| Compound | Symmetry | Method | Remark | Result |
|---|---|---|---|---|
| willemite-II trisilicon tetranitride | I-43d, #220 | DFT (PBE) | - | conventional cell volume (Z = 4) 275.9 Å³ |
| elemental silicon (Si) | - | AM05 | - | conventional cell volume 161.3 Å³; number of atoms in the cell 8 |
| Mn3VO6 | Cmc21, #36 | r2SCAN+U | - | conventional cell volume 464.4 Å³; number of atoms in the cell 40 |
| wurtzite indium monoantimonide | - | SevenNet-0 (machine-learned potential) | - | conventional cell volume 146.2 Å³; number of atoms in the cell 4; volume per atom 36.55 Å³ |
| CsRbAg6Te4 | C2/m | hybrid DFT (HSE06) | - | conventional cell volume 956.1 Å³; number of formula units Z 2 |
| B6P5N | P-62m | rVV10 | - | conventional cell volume 194.3 Å³; number of atoms in the cell 12; volume per atom 16.19 Å³ |
| CdSn2As2 | R-3m, #166 | DFT (r2SCAN) | - | conventional cell volume (hexagonal axes) 370.0 Å³; number of atoms in the cell 15; volume per atom 24.67 Å³ |
| Sc3InAlN5 | I4mm, #107 | PET-MAD-S 1.6 (machine-learned potential) | - | conventional cell volume 221.6 Å³; number of formula units Z 2 |
| RbMgVO4 | R3, #146 | DFT (r2SCAN) | - | conventional cell volume (hexagonal axes) 398.2 Å³; number of atoms in the cell 21; volume per atom 18.96 Å³ |
| Ba2ZnGe2OS6 | P-421m | DFT (r2SCAN) | - | conventional cell volume (24 atoms) 602.4 Å³ |
| Sc3In3Ga2N8 | P2/m | DFT (PBEsol) | - | conventional cell volume 180.5 Å³; number of atoms in the cell 16; volume per atom 11.28 Å³ |
| ZrRh3B | Pm-3m, #221 | DFT (r2SCAN) | - | conventional cell volume 69.45 Å³; number of formula units Z 1 |
| Sr2TiZrO6 | I4/m, #87 | SevenNet-0+D3(BJ) (machine-learned potential) | - | conventional cell volume (20 atoms) 260.8 Å³ |
| VNi2Al5 | I4/mmm, #139 | DFT (r2SCAN) | - | conventional cell volume (16 atoms) 211.4 Å³ |
| BaBiO2I | Cmcm, #63 | DFT (r2SCAN) | - | conventional cell volume 511.4 Å³; number of formula units Z 4 |
| Hägg carbide (Fe5C2) | - | DFT (r2SCAN) | - | conventional cell volume 262.9 Å³; number of formula units Z 4 |
| ilmenite-type magnesium metastannate | R-3, #148 | DFT (PBE) | - | conventional cell volume (hexagonal axes, 30 atoms) 349.8 Å³; volume per atom 11.66 Å³ |
| Ni4CdSb | C2/m | hybrid DFT (HSE06) | doubtful | conventional cell volume (12 atoms) 160.8 Å³ |
| ε-iron monosilicide | - | r2SCAN+rVV10 | - | conventional cell volume 86.48 Å³; number of atoms in the cell 8 |
| V2NbMoTe8 | Pmm2, #25 | rVV10 | - | conventional cell volume 322.4 Å³; number of atoms in the cell 12 |
| Ca4Ag | I4/m, #87 | DFT (LDA) | - | conventional cell volume 325.4 Å³; number of atoms in the cell 10 |
| Hg3Se2Te | P3m1 | sX-LDA | - | conventional cell volume 183.0 Å³; number of formula units Z 1 |
| perovskite-type YRh3B | Pm-3m, #221 | DFT (r2SCAN) | - | conventional cell volume (5 atoms) 73.08 Å³ |
| Ba2PbSnO6 | Fm-3m, #225 | DFT (r2SCAN) | - | conventional cell volume 599.3 Å³; number of formula units Z 4 |
| ZrTi3Co4Ge4 | Pm, #6 | DFT (PBEsol) | - | conventional cell volume (12 atoms) 165.7 Å³ |
| Ru3Ni | P4/mmm, #123 | MS-B86bl | - | conventional cell volume (Z = 1) 51.27 Å³ |
| Cd6ZnSe7 | R3m, #160 | DFT (LDA) | - | conventional cell volume (hexagonal axes, Z = 3) 1121 Å³ |
| Co4PdCu | P-6, #174 | SevenNet-l3i5 (machine-learned potential) | - | conventional cell volume (Z = 1) 70.98 Å³ |
| ScGaAl2N4 | P-42m, #111 | DFT (PBEsol) | - | conventional cell volume (8 atoms) 92.87 Å³ |
| NbW5 | C2/m | HSE12s | - | conventional cell volume (12 atoms) 192.5 Å³ |
| TiSn3O8 | Immm | DFT (PBE) | - | conventional cell volume 290.8 Å³; number of formula units Z 2; volume per atom 12.12 Å³ |
| TlYS2 | R-3m, #166 | HSEsol | - | conventional cell volume (hexagonal axes) 303.4 Å³; number of formula units Z 3 |